Simulation summary

| Formula | Symmetry | Method | Remark | Net moment [μB/formula unit] |
|---|---|---|---|---|
| ZrNb | Pm-3m, no. 221 | r²SCAN | - | 0.00 |
| MgMnF₅ | C2/c, no. 15 | r2SCAN+rVV10 | the magnetic order is undecided | 0.00 |
| Cu₃B₆O₁₂·H₂O | Fdd2, no. 43 | r²SCAN | - | 2.00 |
| VMnAs | P4/nmm, no. 129 | DFT-LDA | - | 0.00 |
| full-Heusler MnNi₂Sb | - | PBE+D2 | - | 3.99 |
| Fe₅In₂Si | Fmmm, no. 69 | HSE | not the ground state | 9.93 |
| MnP-type palladium monogermanide | - | r2SCAN+rVV10 | - | 0.00 |
| Si₇Se₁₂S₂ | I-4, no. 82 | r²SCAN | - | 0.00 |
| La₂TiWS₆ | P2₁, no. 4 | r2SCAN+rVV10 | - | 0.00 |
| Li₃I₂Br | P4₂/mmc, no. 131 | GGA-PBE | - | 0.00 |
| FePt3Sb3As3Te2 | P21 | r2SCAN+rVV10 | - | 0.00 |
| CoCr4Sn3(PO4)8 | Cm | r2SCAN+U | the magnetic order is undecided | 11.00 |
| Ra₅Nb₄O₁₅ | P-3m1, no. 164 | r²SCAN | - | 0.00 |
| Zn24TaV15O64 | Cm | r²SCAN | - | 0.00 |
| alpha-sodium manganese(III) oxide | - | r²SCAN | not the ground state | 4.0 |
| FeMnPt₄Ni₄ | P4mm, no. 99 | rMS-RPBEl | not the ground state | 11.55 |
| PbMo₃Te₃ | Imma, no. 74 | r2SCAN+rVV10 | - | 0.00 |
| MoRuCoAl9 | R3 | r²SCAN | another spin order may be lower | 1.48 |
| MnFe₂Al₃ | P4/mmm, no. 123 | TM | - | 3.15 |
| AgCuIn2Te2S2 | C2 | r2SCAN+rVV10 | - | 0.00 |
| InBr (indium monobromide) | Fm-3m, no. 225 | r2SCAN+rVV10 | - | 0.00 |
| Y2ScAl2 | P4/mbm | r²SCAN | - | 0.00 |
| Be4SnS4 | P-3m1 | r2SCAN+rVV10 | - | 0.00 |
| V₁₃Rh₃ | Pm-3m, no. 221 | r²SCAN | - | 0.00 |
| Zr₃Tc₂Tl | P-3m1, no. 164 | r²SCAN | - | 0.00 |
| Sn₃(BO₃)₄ | R-3, no. 148 | r2SCAN+rVV10 | - | 0.00 |
| V₃S₄Se₂ | P-3m1, no. 164 | DFT-LDA | another spin order may be lower | 1.13 |
| InMoO₆ | P2₁/m, no. 11 | r2SCAN+rVV10 | the magnetic order is undecided | 0.00 |
| Nd2Ni2Sn | Immm | GGA-PBEsol | 4f moments left out | 0.00 |
| UZn2Ge2 | I4/mmm | DFT-LDA | another spin order may be lower | 2.21 |
| Mn₄VFeSi₂N₂ | I422, no. 97 | r²SCAN | another spin order may be lower | 10.17 |
| HfCoNiSi₂ | I-4m2, no. 119 | DFT-LDA | - | 0.00 |